DFT results

## W$_{2}$MnCr$_{3}$ in Amm2, #38
AM05 results
electronic DOS in a window of about ±0.2 eV centered on the Fermi energy: 0.976 states/eV per atom

## Nb$_{2}$SSe$_{3}$ in P3m1, #156
BEEF-vdW results
electronic DOS in a window of about ±0.2 eV centered on the Fermi energy: 0.969 states/eV per atom

## PdCo8 in I4/mmm, +3% biaxial strain in the (001) plane, other dimensions held
r²SCAN+rVV10 results
electronic DOS in a window of about ±0.2 eV centered on the Fermi energy: 0.723 states/eV per atom
spin polarization P close to the Fermi level: -61.61 %
maximum site-projected spin moment: 2.022 μB
E(ε) − E(0): 24.80 meV/atom
mean in-plane normal stress in the tension-positive convention: 11.03 GPa

## Rh$_{2}$CuAl$_{3}$ in Cmmm, #65
DFT-LDA results
electronic DOS in a window of about ±0.2 eV centered on the Fermi energy: 0.417 states/eV per atom

## LaHf$_{2}$Zn in P4/mmm, #123
HSE06 hybrid DFT results
electronic DOS in a window of about ±0.2 eV centered on the Fermi energy: 0.529 states/eV per atom
average electron speed at the Fermi level: 3.573 10⁵ m/s

## SrMoAsO$_{2}$ in P4/mmm, #123
HSE06 hybrid DFT results
electronic DOS in a window of about ±0.2 eV centered on the Fermi energy: 0.221 states/eV per atom

## TiRh, film with its surfaces parallel to the (001) planes, thickness of about 8 Å, with substitution of the outermost Rh by Ni
HSE06 hybrid DFT results
electronic DOS in a window of about ±0.2 eV centered on the Fermi energy: 0.442 states/eV per atom

## Ca$_{2}$HfMoO$_{6}$ in Fm$\bar{3}$m, #225
r2SCAN meta-GGA results
remark: doubtful: a missing or small moment may come from starting with too little spin, or none
electronic DOS in a window of about ±0.2 eV centered on the Fermi energy: 0.435 states/eV per atom

## lutetium polonide in Fm$\bar{3}$m, #225
vdW-DF results
electronic DOS in a window of about ±0.2 eV centered on the Fermi energy: 0.837 states/eV per atom
average electron speed at the Fermi level: 6.120 10⁵ m/s

## Ce$_{2}$Ir$_{3}$PdSi$_{4}$ in P$\bar{4}$m2, #115, at p = 2.5 GPa
r2SCAN meta-GGA results
remark: doubtful: the average over energy may be far from the value at the Fermi level itself, and can even change the other way
electronic DOS in a window of about ±0.2 eV centered on the Fermi energy: 0.777 states/eV per atom

## tetragonal CN₃Ti₃W in P4/mmm
r2SCAN meta-GGA results
electronic DOS in a window of about ±0.2 eV centered on the Fermi energy: 0.437 states/eV per atom

## CuGa$_{7}$ in Fm$\bar{3}$m, #225
DFT-LDA results
electronic DOS in a window of about ±0.2 eV centered on the Fermi energy: 0.311 states/eV per atom

## Ti$_{2}$NbV$_{2}$Fe in C2/m, #12, (100) plane strained biaxially by -1.5%
DFT (PBEsol) results
remark: doubtful: the average over energy may be far from the value at the Fermi level itself, and can even change the other way
electronic DOS in a window of about ±0.2 eV centered on the Fermi energy: 0.831 states/eV per atom

## HfPt$_{2}$, film with its surfaces parallel to the (101) planes, thickness ≈ 13 Å, indexed as {301} in the underlying tetragonal cell, Ni substituted for the outermost Pt
HISS+SOC results
electronic DOS in a window of about ±0.2 eV centered on the Fermi energy: 0.333 states/eV per atom

## FeAg$_{2}$CuO$_{4}$ in P2/m, #10, [010]–[001] shear strain: +4.5%
r2SCAN meta-GGA results
electronic DOS in a window of about ±0.2 eV centered on the Fermi energy: 0.190 states/eV per atom
spin polarization P close to the Fermi level: -22.00 %
maximum site-projected spin moment: 1.743 μB

## MnCo$_{2}$Zn$_{4}$ in R$\bar{3}$m, #166
GAM results
electronic DOS in a window of about ±0.2 eV centered on the Fermi energy: 0.799 states/eV per atom
spin polarization P close to the Fermi level: -53.56 %
maximum site-projected spin moment: 3.599 μB